Task: estimate the a learned potential (on structures that it relaxed and DFT didn't) result for Cu₉BaSi₄ (space group #140) (ion: Cu, by: vacancy, directions: 1).
Answer: Cu vacancy migration barrier along the lowest-energy path (machine-learning potential) 1.46 eV